LaPN₂ (space group No. 15) by r2SCAN => vibrational contribution to the free energy at 50 K 66 meV/atom, vibrational contribution to the free energy at 100 K 63 meV/atom, vibrational contribution to the free energy at 200 K 51 meV/atom, vibrational contribution to the free energy at 298 K 30 meV/atom, vibrational contribution to the free energy at 600 K -70 meV/atom, vibrational contribution to the free energy at 1000 K -257 meV/atom